DFT results

Crystal  Space group  Theory  Mean Bader basin volume (Cs) [Å³]  Mean Bader basin volume (V) [Å³]  Mean Bader basin volume (F) [Å³]
rhombohedral Cs1 F6 V1  R-3m  r2SCAN  36.0  5.7  16.1